Simulation summary

Compound & Symmetry & System & Method & Result \\
\hline
BaCe$_{2}$MnS$_{5}$ & I4/mcm, no. 140 & - & r²SCAN & n-type DOS effective mass 0.62 mₑ; conduction-band effective DOS at 300 K 1.2e+19 cm⁻³; spacing of the two lowest conduction bands in the spin channel of the CBM 0.19 eV; energy offset to the CBM of the other spin channel 0.31 eV; hole effective mass 31 mₑ; hole DOS mass m$_{dh}$ 8.9 mₑ \\
VSi$_{2}$N$_{4}$ & P6$_{3}$/mmc, no. 194 & double counting: fixed, bands: pbesol, kelvin: 600 & PBEsol+DMFT at 600 K with a fixed double counting, paramagnetic & theoretical paramagnetic-phase band gap from dynamical mean-field theory 0.0 eV; DMFT quasiparticle mass enhancement m*/m$_{b}$ 1.85; electronic specific heat coefficient γ per formula unit from dynamical mean-field theory 14.9 mJ/(mol K²); largest long-lived local moment along one axis in paramagnetic DMFT 0.53 μB; largest single-axis instantaneous local moment from dynamical mean-field theory 1.70 μB \\
ScZrRu & Cmcm & - & r²SCAN & interband imaginary permittivity ε″ at 3 eV 16; interband imaginary permittivity ε″ at 5 eV 12 \\
eta-phase (Nb$_{3}$Ni$_{2}$Si) & - & - & linear response in r2SCAN & λ$_{ep}$ 0.68 \\
Pm$\bar{3}$m SrTl(110)/P6$_{1}$ In$_{2}$Se$_{3}$(10$\bar{1}$0) interface & - & - & r2SCAN+rVV10 & minimum atom–atom distance between film and substrate 2.90 Å; interfacial dipole energy -1.46 eV \\
GaSbS$_{3}$ & Pnma, no. 62 & - & r2SCAN + SOC & undoped Seebeck coefficient α at 900 K (scattering rate ∝ DOS) -887 μV K⁻¹ \\
V$_{3}$W$_{3}$Sn$_{2}$ & R32, no. 155 & - & r²SCAN & V 3d PDOS at E$_{F}$ (states/eV/V atom) 0.74; W 5d PDOS at E$_{F}$ (states/eV/W atom) 0.35; Sn 5s PDOS at E$_{F}$ (states/eV/Sn atom) 0.007; Sn 5p PDOS at E$_{F}$ (states/eV/Sn atom) 0.045 \\
CaPdAg & Imma, no. 74 & - & r²SCAN & Ca 3d PDOS at E$_{F}$ (states/eV/Ca atom) 0.25; Pd 4d PDOS at E$_{F}$ (states/eV/Pd atom) 0.13; Ag 4d PDOS at E$_{F}$ (states/eV/Ag atom) 0.039 \\
ordered Mg$_{0.75}$Hg$_{0.25}$Se & P$\bar{4}$3m, no. 215 & F dopant on a Se site, in the growth limit that most favours this defect & r2SCAN+rVV10 with HSE06 band edges & defect formation energy ΔH$_{D}$,q (q = +1, E$_{F}$ = E$_{V}$) 0.22 eV; defect formation energy ΔH$_{D}$,q (q = 0, E$_{F}$ = E$_{V}$) 2.37 eV; defect formation energy ΔH$_{D}$,q (q = -1, E$_{F}$ = E$_{V}$) 3.73 eV \\
Mn$_{0.25}$Fe$_{0.75}$Pd & P4/mmm, no. 123 & random-alloy phase & r²SCAN & mean separation between nearest-neighbor iron atoms 2.71 Å; avg. NN spacing (Fe–Mn) 2.85 Å; avg. NN spacing (Fe–Pd) 2.69 Å; mean separation between nearest-neighbor manganese atoms 2.89 Å; avg. NN spacing (Mn–Pd) 2.68 Å \\
PbSe$_{2}$ (lead diselenide) & I4/mcm, no. 140 & pressure: 1 GPa & LDA & lowest zone-center optical phonon frequency (negative if imaginary) -50.48 1/cm \\
Ce6PuCoSn2 & Fm-3m & - & r²SCAN & E$_{form}$ -0.51 eV/atom \\